Y2Fe14BH3.6 (P42/mnm, 8j2 site, for Fe, 10 K) | measured | ordered moment 2.8 μB
UPt3 (tiny-moment antiferromagnetic order, extrapolated to 0 K, for U) | measured | ordered moment 0.02 μB